At the DFT-PBEsol level, CaAg6Sn2 [P4/mmm, no. 123] shows a unit-cell volume (9 atoms) of 186.5 Å³.

At the PET-OMAD-S (machine-learned potential) level, CaAu5Al [I-4m2, no. 119] shows a unit-cell volume of 257.0 Å³ and a number of atoms in the cell of 14.

According to r2SCAN+U, MnVCl4 [Imma, no. 74] has a unit-cell volume of 557.8 Å³ and a number of atoms in the cell of 24.

At the DFT-PBEsol level, AgAuS2 [C2/m, no. 12] shows a unit-cell volume of 157.2 Å³ and a number of atoms in the cell of 8.

According to DFT-PBEsol, CrB-type HfNi has a unit-cell volume (Z = 4) of 125.0 Å³ and a volume per atom of 15.63 Å³.

At the DFT-PBE level, RhCoAu2 [C2/m, no. 12] shows a unit-cell volume of 125.2 Å³, a number of atoms in the cell of 8 and a volume per atom of 15.65 Å³.

According to hybrid DFT (HSE06), Pd2B [I4/mcm] has a unit-cell volume (Z = 4) of 140.0 Å³.

At the r2SCAN+rVV10 level, SrCaSb [I4/mmm, no. 139] shows a unit-cell volume (Z = 4) of 409.0 Å³.

At the DFT (r2SCAN) level, Bi12ZrO20 sillenite shows a unit-cell volume (Z = 2) of 1082 Å³.

At the DFT (r2SCAN) level, Li2Si2O5 (lithium disilicate) [P2/c, no. 13] shows a unit-cell volume (18 atoms) of 209.0 Å³.

At the TM level, CsCdSb [P63/mmc, no. 194] shows a unit-cell volume (Z = 2) of 234.7 Å³.

According to DFT-PBE, MoPt [Pm-3m, no. 221] has a unit-cell volume of 31.98 Å³ and a number of formula units Z of 1.

At the DFT (r2SCAN) level, CaPa2N4 [P2/m, no. 10] shows a unit-cell volume (Z = 1) of 124.5 Å³ and a volume per atom of 17.78 Å³.

At the WC level, Bi2O2Se (bismuth oxyselenide) [I4/mmm, no. 139] shows a unit-cell volume of 182.9 Å³, a number of formula units Z of 2 and a volume per atom of 18.29 Å³.

According to optPBE-vdW, SrCrO2 [P4/mmm] has a unit-cell volume (Z = 1) of 55.07 Å³.

At the TM level, Rb2SeCl6 [Fm-3m] shows a unit-cell volume (Z = 4) of 965.4 Å³ and a volume per atom of 26.82 Å³.

According to DFT (r2SCAN), BaLaTi2N5 [P4/mmm] has a unit-cell volume (Z = 1) of 128.6 Å³ and a volume per atom of 14.29 Å³.

According to hybrid DFT (HSE06), δ-tantalum oxynitride has a unit-cell volume (12 atoms) of 156.2 Å³.

According to HSEsol, Sn2W3O8 [R3m, no. 160] has a unit-cell volume (hexagonal axes, Z = 3) of 607.6 Å³ and a volume per atom of 15.58 Å³.

According to DFT-PBE, Zr6B2S7 [P-31m] has a unit-cell volume (Z = 1) of 332.1 Å³ and a volume per atom of 22.14 Å³.

At the PET-OMAD-S (machine-learned potential) level, K4Pt2TeSe3 [Cm, no. 8] shows a unit-cell volume of 556.4 Å³ and a number of formula units Z of 2.

According to HSE06+D3, BeAl2SiN4 [I-42m] has a unit-cell volume (Z = 2) of 146.2 Å³.

According to MACE-MPA-0 (machine-learned potential), LaYRu6B4 [P6/mmm, no. 191] has a unit-cell volume (12 atoms) of 164.1 Å³.

At the DFT (r2SCAN) level, InAlO3 [R3c, no. 161] shows a unit-cell volume (hexagonal axes) of 304.8 Å³ and a number of formula units Z of 6.

According to DFT-PBEsol, Ag2CuIn2 [I4mm] has a unit-cell volume (Z = 2) of 183.0 Å³.

At the MACE-MPA-0 (machine-learned potential) level, PbSe2 (lead diselenide) [I4/mcm, no. 140] shows a unit-cell volume (12 atoms) of 329.3 Å³.

According to SevenNet-l3i5+D3(BJ) (machine-learned potential), CsNaO8I2 [R-3m, no. 166] has a unit-cell volume (hexagonal axes) of 668.6 Å³ and a number of atoms in the cell of 36.

At the DFT-PBEsol level, Pb2HfTiO6 [R3, no. 146] shows a unit-cell volume (hexagonal axes) of 479.0 Å³, a number of formula units Z of 3 and a volume per atom of 15.97 Å³.

According to DFT (r2SCAN), Ca2PbO4 (calcium orthoplumbate) [Pbam, no. 55] has a unit-cell volume of 193.2 Å³ and a number of formula units Z of 2.

According to r2SCAN+U, LiFeNbO4 [Imm2, no. 44] has a unit-cell volume of 153.6 Å³ and a number of formula units Z of 2.

At the DFT-PBE level, GdRh2Zn [Fm-3m, no. 225] shows a unit-cell volume (16 atoms) of 273.6 Å³ and a volume per atom of 17.10 Å³.

According to r2SCAN+rVV10, K2In2Se3 [C2/m, no. 12] has a unit-cell volume of 866.0 Å³ and a number of formula units Z of 4.